Computed values

Crystal, Symmetry, Functional, Mean Bader basin volume (C) [Å³], Mean Bader basin volume (H) [Å³], Mean Bader basin volume (O) [Å³]
C13H22O3, No. 4, r2SCAN+rVV10, 7.5, 6.1, 15.4